Simulation summary

r²SCAN+rVV10 predicts that AgBrCl6 (space group P-1) has a volume of the conventional unit cell (Z = 1) of 202.0 Å³.

PBE predicts that Ba3Ca3InBi2 (space group P-62m) has a volume of the conventional unit cell (9 atoms) of 353.8 Å³ and a volume per atom of 39.31 Å³.

HSE06 gives Cs2NaLaH6 (space group Fm-3m) a volume of the conventional unit cell of 874.0 Å³, a number of formula units Z of 4 and a volume per atom of 21.85 Å³.

PBEsol predicts that RbZnAs (space group P4/nmm) has a volume of the conventional unit cell of 152.5 Å³ and a number of formula units Z of 2.

MACE-MPA-0 (machine-learned potential) gives Zn2V3MnO8 (space group R-3m) a volume of the conventional unit cell (hexagonal axes, 42 atoms) of 472.5 Å³.

PET-OMat-S (machine-learned potential) predicts that Au9In2Sn (space group P-3m1) has a volume of the conventional unit cell of 230.8 Å³ and a number of formula units Z of 1.

PET-OMat-S (machine-learned potential) gives BaCu3In (space group I4mm) a volume of the conventional unit cell (Z = 2) of 219.5 Å³ and a volume per atom of 21.95 Å³.

optB88-vdW gives nine-layer rhombohedral BaRuO3 a volume of the conventional unit cell (hexagonal axes, Z = 9) of 625.1 Å³.

r2SCAN gives TiPb2O6 (space group C222) a volume of the conventional unit cell of 426.4 Å³ and a number of formula units Z of 2.

r²SCAN+rVV10 predicts that LaSbAs2 (space group Cm) has a volume of the conventional unit cell (Z = 2) of 210.3 Å³ and a volume per atom of 26.29 Å³.

SCAN predicts that BaCaAl4O8 (space group Pm) has a volume of the conventional unit cell of 157.1 Å³ and a number of formula units Z of 1.

vdW-DF gives In2Al3P3S3 (space group Pmm2) a volume of the conventional unit cell (11 atoms) of 272.7 Å³ and a volume per atom of 24.80 Å³.

HSE06 predicts that Cu2ZnSiS2Te2 (space group C2) has a volume of the conventional unit cell of 355.9 Å³ and a number of formula units Z of 2.

r²SCAN+rVV10 gives PdTaF6 (space group Fm-3m) a volume of the conventional unit cell of 621.8 Å³, a number of atoms in the cell of 32 and a volume per atom of 19.43 Å³.

PBEsol gives SrGa2S4 (space group I422) (remark: doubtful: two programs disagree under PBEsol) a volume of the conventional unit cell (14 atoms) of 320.1 Å³.

HSE06 predicts that CuAlTe2 (space group Ama2) has a volume of the conventional unit cell (32 atoms) of 886.1 Å³ and a volume per atom of 27.69 Å³.

r2SCAN gives Sr4Nd4Ga3AlO16 (space group C2) a volume of the conventional unit cell of 725.2 Å³ and a number of formula units Z of 2.

r2SCAN gives Ga3As2Sb (space group Pm) a volume of the conventional unit cell (Z = 2) of 296.2 Å³.

PBEsol gives LiAgIn2Se4 (space group Aem2) a volume of the conventional unit cell (Z = 4) of 854.6 Å³.

r²SCAN+rVV10 gives PtVSbS6 (space group P2_1/m) a volume of the conventional unit cell of 367.0 Å³ and a number of formula units Z of 2.

r2SCAN gives GdCu3O3 (space group Pnna) a volume of the conventional unit cell (Z = 8) of 774.5 Å³.

SevenNet-l3i5 (machine-learned potential) gives Li6AsO5I (space group F-43m) a volume of the conventional unit cell (Z = 4) of 655.2 Å³.

PBEsol predicts that ZnWSe4 (space group P2_12_12) has a volume of the conventional unit cell (Z = 2) of 264.0 Å³ and a volume per atom of 22.00 Å³.

PBEsol predicts that Y7Ni2TeSe (space group Imm2) has a volume of the conventional unit cell (22 atoms) of 538.7 Å³.

PBE+D3 predicts that NaBiF2I2 (space group P4mm) has a volume of the conventional unit cell (6 atoms) of 150.5 Å³ and a volume per atom of 25.09 Å³.

WC gives MgPbS2 (space group R3m) a volume of the conventional unit cell (hexagonal axes) of 341.6 Å³, a number of atoms in the cell of 12 and a volume per atom of 28.47 Å³.

SevenNet-0 (machine-learned potential) predicts that YSi2 (space group P6/mmm) has a volume of the conventional unit cell (Z = 1) of 57.79 Å³ and a volume per atom of 19.26 Å³.

r²SCAN+rVV10 predicts that LaY2AcSe4 (space group P2/m) has a volume of the conventional unit cell (Z = 1) of 211.8 Å³.

r²SCAN+rVV10 gives Au (space group R-3c) a volume of the conventional unit cell (hexagonal axes, 42 atoms) of 749.3 Å³ and a volume per atom of 17.84 Å³.

r²SCAN+rVV10 gives SnPt2SSe5 (space group P3m1) a volume of the conventional unit cell (9 atoms) of 202.7 Å³.

r²SCAN+rVV10 predicts that In2Mg2O5 (space group P-3m1) has a volume of the conventional unit cell of 105.2 Å³, a number of formula units Z of 1 and a volume per atom of 11.69 Å³.

revPBE+D3 predicts that o-LuFeO3 has a volume of the conventional unit cell of 219.8 Å³ and a number of formula units Z of 4.